Calculated properties

With PBEsol+DMFT, we obtain for Ni8LiCu3 (P-3m1) an electronic specific heat coefficient Cel/T of 157.6 mJ/(mol K²).
With PBEsol+DMFT, we obtain for V5C4N (R-3m) an electronic specific heat coefficient Cel/T of 21.43 mJ/(mol K²).
Calculations on CaRuCuSi2 (I-4m2) with PBEsol+DMFT yield an electronic specific heat coefficient Cel/T of 6.625 mJ/(mol K²).
Calculations on Sc5Ru4In (P4/mmm) with PBEsol+DMFT yield an electronic specific heat coefficient Cel/T of 14.31 mJ/(mol K²).
Calculations on V6PtAl (Pm-3) with PBEsol+DMFT yield an electronic specific heat coefficient Cel/T of 37.784 mJ/(mol K²).
As measured, CaRuO3 (Pnma) has a Sommerfeld coefficient of 84 mJ/(mol K²) (polycrystal, specific heat). With PBEsol+DMFT, we obtain for cubic CaRuO3 (Pm-3m) an electronic specific heat coefficient Cel/T of 37.525 mJ/(mol K²).
With PBEsol+DMFT, we obtain for V2GaC (R-3m) an electronic specific heat coefficient Cel/T of 6.672 mJ/(mol K²).
With PBEsol+DMFT, we obtain for Ti2V2C3 (C2/m) an electronic specific heat coefficient Cel/T of 7.532 mJ/(mol K²).
With PBEsol+DMFT, we obtain for Nb2ZnCl6 (C2/m) (in the Nb2CdCl6 lattice) an electronic specific heat coefficient Cel/T of 11.673 mJ/(mol K²).
With PBEsol+DMFT, we obtain for a ScNiP(100) slab (Pnma) (12.5 Å thick film) an electronic specific heat coefficient Cel/T of 1.911 mJ/(mol K²).
With PBEsol+DMFT, we obtain for Ti2PdAl3 (R-3m) (on the lattice of Zr2PdAl3) an electronic specific heat coefficient Cel/T of 30.630 mJ/(mol K²).
Calculations on ScNbMnFe (P42/mmc) (+4.5% biaxial strain in the (001) plane) with PBEsol+DMFT yield an electronic specific heat coefficient Cel/T of 22.328 mJ/(mol K²).